Simulation summary

r2SCAN+rVV10 predicts that a neutral gallium monovacancy (V_Ga) in rhombohedral GaSiTe (space group #166) has a total magnetic moment change ΔM upon vacancy formation of 0.00 Bohr magnetons.
PET-OMat-S (machine-learned potential) predicts that tetragonal Rh₃ZnGa₂ (space group #123) has an elastic constant C44 of 79.61 GPa, a Poisson's ratio (Voigt–Reuss–Hill average) of 0.301, a polycrystalline longitudinal sound velocity of 5.240 km s⁻¹, a transverse acoustic velocity vT in polycrystalline form of 2.795 km s⁻¹ and a Debye temperature ΘD from the average sound velocity of 386.7 K.
PBEsol gives orthorhombic CsY₂Br₇ (space group #65) a mean atomic volume of 35.0 Å^3/atom.
HSE06@PBE predicts that monoclinic InGaPAs (space group #8) has a calculated band gap Eg of 0.80 eV.
r2SCAN+U gives cubic AgCu₃Cr₄O₁₂ (space group #204) a Fermi-level DOS projected onto Ag 4d orbitals (per eV per Ag atom) of 0.33, a Fermi-level DOS projected onto Cu 3d orbitals (per eV per Cu atom) of 0.039, a Fermi-level DOS projected onto Cr 3d orbitals (per eV per Cr atom) of 0.69 and a Fermi-level DOS projected onto O 2p orbitals (per eV per O atom) of 0.29.
HSE06 gives Tl2SnI4 (space group Cmmm) a calculated band gap Eg of 2.42 eV.
r2SCAN+rVV10 with dielectric-dependent hybrid r2SCAN band edges gives P-4m2 InGaP2(001) [zincblende (100)] on F-43m GaP(100), fit 2 (remark: not checked against measurements) a ΔEv (InGaP₂ relative to GaP) of 0.11 eV and a ΔEc (InGaP₂ relative to GaP) of -0.29 eV.
r2SCAN gives orthorhombic cobalt monoboride (CoB) (space group #62) (T/K = 300) a size of cubic forces relative to harmonic forces in per cent for classical thermal motion of 14, a percent of heat-carrying phonon scattering due to four-phonon processes of 6 and a percentage contribution of tunneling to thermal conductivity of 0.00.
HSE06 gives orthorhombic Sc₄PdAg (space group #65) a lowest optical-branch frequency at the BZ center (negative for an imaginary mode) of 48.14 cm^-1.
r2SCAN+rVV10 gives a trigonal SrMn₂Sb₂(101̄1) slab (space group #164) (Mn termination above Sb) an outward relaxation of surface Mn atoms relative to the slab center of -0.61 Å.
r2SCAN gives NaCuSe2 (space group Cccm) a bulk modulus B of 41 GPa.
vdW-DF predicts that an orthorhombic VRh(100) slab (space group #65) (17.3 Å slab) has an electronic density of states near the Fermi level (within about 0.2 eV) of 1.110 states/eV per atom.
r2SCAN+rVV10 shifted to the HSE06 gap gives monoclinic Na₂YNpSe₄ (space group #10) an index of refraction at 589 nm almost perpendicular to the ab-plane of 2.37, a b-axis refractive index at 589 nm of 2.58 and a refractive index for 589 nm light polarised at an angle of 3° to the a-axis of 2.90.
PET-MAD-S 1.6 (machine-learned potential) gives orthorhombic LaPd (space group #63) (remark: without LO-TO splitting) an ω_max(Γ) of 115 cm^-1.
r2SCAN+rVV10 predicts that C32H30Cl4N4O4 (space group P-1) has an energy separation between the two highest valence bands of 0.25 eV.
r2SCAN shifted to the HSE06 gap gives LaZr9O20 (space group P1) a calculated energy difference ΔE (absorption onset minus band gap) of 0.09 eV, an energy at which direct absorption first reaches 10 per micrometre of 6.13 eV, a 589 nm absorption coefficient due to k-conserving transitions of 0.00 per μm and an ideal solar cell efficiency for a 0.5 μm thick absorber with direct absorption only of 13.8 %.
r2SCAN+rVV10 gives orthorhombic Sr₄BiS₂ (space group #63) an energy above the hull (EAH) of 68 meV/atom, a cohesive energy of 4.13 eV atom⁻¹, a density ρ of 4.50 g/cm³ and a DFT+SOC formation energy of -1.764 eV atom⁻¹.
r2SCAN gives tetragonal HgBeS₂ (space group #122) a calculated direct gap Eg^dir of 1.89 eV and a calculated band gap with SOC of 1.88 eV.
r2SCAN+rVV10 gives triclinic C₁₁H₁₄N₂OS (space group #2) a calculated direct gap Eg^dir of 3.40 eV.
HSE06 gives orthorhombic Lu₂TiO₅ (space group #62) an electronic contribution to the dielectric constant of 4.31, an optical refractive index of 2.08, a refractive index anisotropy (Δn) of 0.111, a normal-incidence reflectivity from ε∞ of 0.122 and an electronic polarizability of 12.3 Å³ per formula unit.
r2SCAN gives monoclinic Mg₂AsPO₇ (space group #8) a number of electrons in occupied 4s states per As atom of 0.5, an occupied As 4s band center relative to the valence band maximum of -8.86 eV, a number of electrons in occupied 4p states per As atom of 1.2, an occupied As 4p band center relative to the valence band maximum of -5.19 eV, a number of electrons in occupied 3p states per P atom of 1.1 and an occupied P 3p band center relative to the valence band maximum of -5.04 eV.
rev-vdW-DF2 predicts that orthorhombic copper(II) metasilicate (CuSiO₃) (space group #51) (remark: not the ground state; doubtful: the gap is so narrow that the bands may be inverted) has a me* of 2.45 mₑ.
r2SCAN+U predicts that trigonal Ba₃GaPu₂O₉ (space group #143) has a saturation magnetic polarisation Js of 0.36 T.
r2SCAN with HSE06 band edges gives magnesium substituting for yttrium (Mg_Y) in monoclinic LaY₇O₁₂ (space group #15) (Wyckoff 4b, (x, y, z) = (0, 0.5, 0)) a zero-phonon line for electron capture in charge state 0 of 4.41 eV, a reorganization energy for electron capture by the q = 0 defect of 1.21 eV, a mean phonon energy ħω for electron capture at q = 0 of 48 meV, a lower-bound estimate of the Huang–Rhys parameter S for electron trapping in charge state 0 of 25.2, a classical barrier for nonradiative electron capture in the 0 charge state of 2.12 eV and a peak photon energy emitted if electron capture by the 0 charge state is radiative of 3.20 eV.
HSE06 gives promethium substituting for strontium (Pm_Sr) in orthorhombic Sr₂ScGaS₅ (space group #36) (position 4a, x/a = 0, y/b = 0.13, z/c = 0.36) (remark: further charges may be stable; 4f levels left out) a (+/0) defect level above the top of the valence band of 2.88 eV and a (+/0) defect level below the bottom of the conduction band of 0.05 eV.
r2SCAN with spin–orbit coupling predicts that tetragonal trilead tetraoxide (Pb₃O₄) (space group #135) has a Seebeck coefficient S (undoped, DOS scattering, 900 K) of -816 uV/K.
r2SCAN predicts that YMnPdSi2 (space group I-4m2) has an average Bader volume per Y atom of 15.2 Å3, an average Bader volume per Mn atom of 12.8 Å3, an average Bader volume per Pd atom of 20.0 Å3 and an average Bader volume per Si atom of 18.4 Å3.
r2SCAN gives tetragonal YPd₆Sn (space group #123) a distance between nearest palladium atoms of 2.80 Å, a nearest-neighbour Pd–Sn distance of 2.80 Å and a nearest-neighbour Y–Pd distance of 2.88 Å.
PBEsol predicts that Ba2Sb (space group Fm-3m) has an elastic constant C44 of 6.51 GPa, a Poisson's ratio (Voigt–Reuss–Hill average) of 0.351, a polycrystalline longitudinal sound velocity of 2.800 km s⁻¹, a transverse acoustic velocity vT in polycrystalline form of 1.341 km s⁻¹ and a Debye temperature ΘD from the average sound velocity of 126.6 K.
r2SCAN+DMFT at 600 K with a fixed double counting gives rhombohedral Ti₂Fe₄Al₃ (space group #166) (double counting: fixed, bands: r2scan, kelvin: 600) a share of the density of states projected onto magnetic ions at the poorer gap edge in dynamical mean-field theory (0 if there is no gap or a wide band sets it) of 0.00 % and a DMFT lasting moment m averaged over the Fe sites of 0.29 Bohr magnetons.
HSE06 gives Cu2GeTe2S (space group Cmc21) (temperature: 300) a BTE-predicted c-direction phonon thermal conductivity κph at 300 K in HSE06 of 4.46 W/m-K.
PET-OMat-S+D3(BJ) (machine-learned potential) gives tetragonal LiSbTe₂ (space group #99) a lowest optical-branch frequency at the BZ center (negative for an imaginary mode) of 30.05 cm^-1.